Computed values

Crystal & Symmetry & System & Functional & Remark & Result \\
\hline
GaBSb$_2$ & Aem2 & - & r²SCAN+rVV10 & - & ΔE$_f$ 0.5 eV atom⁻¹ \\
mimetite (Pb$_5$(AsO$_4$)$_3$Cl) & - & - & r²SCAN with spin–orbit coupling & - & valence-band spin splitting Δ$_v$ 0.00 meV; valence-band spin-splitting strength α$_v$ 0.00 eV Å; CB spin splitting 0.00 meV; spin-splitting parameter α of the conduction band 0.00 eV Å \\
SrAuScSe$_3$ & P2$_1$/m & positive charge carriers (holes) & HSE06 with spin–orbit coupling & - & thermoelectric power (TEP) at 600 K with doping of 1e+18 per cubic centimetre 430 μV/K; thermoelectric power (TEP) at 600 K with doping of 1e+19 per cubic centimetre 344 μV/K; thermoelectric power (TEP) at 600 K with doping of 1e+20 per cubic centimetre 164 μV/K; thermoelectric power (TEP) at 600 K with doping of 1e+21 per cubic centimetre 22 μV/K \\
SrBiO$_3$ & C2/m & - & HSE06 with spin–orbit coupling & - & 600 K intrinsic carrier concentration 6.1e+15 per cm³; 900 K intrinsic carrier concentration 2.7e+17 per cm³ \\
AlN & Pbam & wavelength: 193, thickness: 2000, diameter: 80, bias: 5, gap: HSE06, bands: semilocal, hole mobility: 30, shift: 0.49 & a device simulation on DFT inputs & with an input set by hand & μ$_h$ (photodiode) 30.0 cm2/V·s \\
Ca$_2$PdGa$_6$ & P$\bar{3}$m1 & - & r2SCAN meta-GGA & - & average Bader volume per Ca atom 13.9 Å^3; average Bader volume per Pd atom 22.9 Å^3; average Bader volume per Ga atom 20.0 Å^3 \\
MgHg$_5$Se$_4$Te$_2$ & P3m1 & -1% (0001) biaxial strain & LC-ωPBE & - & volume per atom 29 Å³ per atom \\
LiNi$_2$Ga$_3$O$_8$ & Cm & - & PBE+U & - & volume per atom 10 Å³ per atom \\
NaOH·H$_2$O & Pbca & - & r²SCAN+rVV10 & - & C44 7.8 GPa; C55 25.2 GPa; C66 8.1 GPa \\
Ga$_4$AlP$_4$As & Imm2 & -0.8% (010) biaxial strain & r2SCAN meta-GGA & - & lowest optical phonon frequency at Γ (imaginary shown as negative) 72.71 cm^-1; average electronic part of the relative permittivity 9.210; static refractive index n(0) averaged over directions 3.035 \\
LaLuO$_3$ & P$\bar{6}$m2 & - & WC & - & m$_h$* (harmonic average over directions) 1.697 m_e \\
double perovskite Ca$_2$FeOsO$_6$ & P2$_1$/c & - & r²SCAN+U & - & highest phonon frequency ω$_{max}$ 755 cm^-1; average phonon frequency 339 cm^-1; Debye temperature from the mean phonon frequency 650 K; largest phonon band gap 64 cm^-1; ZPE 63.0 meV per atom; specific heat at constant volume at 298 K 0.465 J/(g K) \\